Computed values

Ti2Zn2Al (Cmmm) by DFT-r2SCAN -> permittivity at 633 nm (ε1) 0.11, permittivity at 633 nm (ε2) 19
LaRhPtIn (No. 187) by DFT-r2SCAN -> permittivity at 633 nm (ε1) -1.6, permittivity at 633 nm (ε2) 17
PdAg₂Au (No. 216) by DFT-r2SCAN -> permittivity at 633 nm (ε1) -6.8, permittivity at 633 nm (ε2) 11
RhAuSn4 (Pbam) by DFT-r2SCAN -> permittivity at 633 nm (ε1) -3.4, permittivity at 633 nm (ε2) 30
Mo₃OsBe₈ (No. 156) by DFT-r2SCAN -> permittivity at 633 nm (ε1) 0.57, permittivity at 633 nm (ε2) 28
ScMoRh6 (P4/mmm) by DFT-r2SCAN -> permittivity at 633 nm (ε1) -17, permittivity at 633 nm (ε2) 45
La₆Pt₂In (No. 12) by DFT-r2SCAN -> permittivity at 633 nm (ε1) -5.5, permittivity at 633 nm (ε2) 23
Ba2Mg2GeSi (P4mm) by DFT-r2SCAN -> permittivity at 633 nm (ε1) 17, permittivity at 633 nm (ε2) 21
Ca₂Cu₄Al₅ (No. 69) by DFT-r2SCAN -> permittivity at 633 nm (ε1) -6.8, permittivity at 633 nm (ε2) 20
Hf₂RhGe (No. 11) by DFT-r2SCAN -> permittivity at 633 nm (ε1) 2.6, permittivity at 633 nm (ε2) 18
MgNiSi₂ (No. 63) by DFT-r2SCAN -> permittivity at 633 nm (ε1) 1.6, permittivity at 633 nm (ε2) 33
LiCaGe₂ (No. 62) by DFT-r2SCAN -> permittivity at 633 nm (ε1) 8.4, permittivity at 633 nm (ε2) 8.0
SrPd2Ga2 (P4/nmm) by DFT-r2SCAN -> permittivity at 633 nm (ε1) -13, permittivity at 633 nm (ε2) 9.5
Rh₂CuSn₂ (No. 51) by DFT-r2SCAN -> permittivity at 633 nm (ε1) 1.2, permittivity at 633 nm (ε2) 11
Ca₂ScAg₃ (No. 123) by DFT-r2SCAN -> permittivity at 633 nm (ε1) -7.8, permittivity at 633 nm (ε2) 8.0
Sc2Ir5Ge (Pbam) by DFT-r2SCAN -> permittivity at 633 nm (ε1) 13, permittivity at 633 nm (ε2) 23